Calculated properties

Ga2Te5 (I4/m), +1.2% shear strain between [001] and [110] by DFT (r2SCAN) → lowest optical phonon frequency at Γ (imaginary shown as negative) 65.82 cm-1, ⟨ε∞⟩ 12.08, long-wavelength refractive index n∞ averaged over polarisation directions 3.476
MgSiO3 post-perovskite (Cmcm), applied [010]–[100] shear of +3.38% by rigid-ion Morse (force field) → lowest optical phonon frequency at Γ (imaginary shown as negative) 140.4 cm-1
Rb2YH5 (I4mm) by WC → lowest optical phonon frequency at Γ (imaginary shown as negative) -136.2 cm-1
GaAl3N2P2 (P3m1), (0001) biaxial strain, ε = +4.5% by DFT-LDA → lowest optical phonon frequency at Γ (imaginary shown as negative) 85.17 cm-1